Bi2 Ca1 Se4 (R3̄m, no. 166); r²SCAN with spin–orbit coupling (remark: The undoped crystal's own electrons and holes change the coefficient by 10 μV/K or more up to 10¹⁸ per cm³ at 600 K and up to 10¹⁹ at 900 K, and the second set's often at heavier doping and lower temperature too. Those values, of which some even have their sign reversed, hang on the gap, and on giving electrons and holes the same relaxation time. r2SCAN usually makes a gap too narrow. HSE06 gives these bands a gap of 0.58 eV); intrinsic S at 300 K: -279 uV/K; intrinsic S at 600 K: -179 uV/K; intrinsic S at 900 K: -135 uV/K